Compound	Symmetry	System	Method	Result	expt.
Li₂ScHO₂	#164	element: H	r²SCAN, harmonic	lowest zone-center optical phonon frequency from r2SCAN (imaginary modes shown as negative) 154 cm^-1; r2SCAN wavenumber of the highest optical mode at Γ excluding the non-analytical term 935 cm^-1; r2SCAN minimum phonon frequency ω_min over cell-doubling modes (< 0 if imaginary) 58 cm^-1; softest unstable phonon frequency calculated with the r2SCAN functional (negative, or 0 if there is none) 0 cm^-1; highest r2SCAN phonon frequency 1040 cm^-1; mean phonon wavenumber at the r²SCAN level 417 cm^-1	-
SrLuCuS₃	#63	-	r²SCAN, harmonic	lowest zone-center optical phonon frequency from r2SCAN (imaginary modes shown as negative) 55 cm^-1; r2SCAN wavenumber of the highest optical mode at Γ excluding the non-analytical term 308 cm^-1; r2SCAN minimum phonon frequency ω_min over cell-doubling modes (< 0 if imaginary) -12 cm^-1; softest unstable phonon frequency calculated with the r2SCAN functional (negative, or 0 if there is none) -12 cm^-1; highest r2SCAN phonon frequency 308 cm^-1	-
LiIO3	Pnma	-	r²SCAN, harmonic	lowest zone-center optical phonon frequency from r2SCAN (imaginary modes shown as negative) 85 cm^-1; r2SCAN wavenumber of the highest optical mode at Γ excluding the non-analytical term 781 cm^-1; r2SCAN minimum phonon frequency ω_min over cell-doubling modes (< 0 if imaginary) 53 cm^-1; softest unstable phonon frequency calculated with the r2SCAN functional (negative, or 0 if there is none) 0 cm^-1; highest r2SCAN phonon frequency 819 cm^-1; mean phonon wavenumber at the r²SCAN level 340 cm^-1	LiIO3 (P63): highest zone-centre phonon 848 cm⁻¹ (single crystal, E1 polar mode, Raman)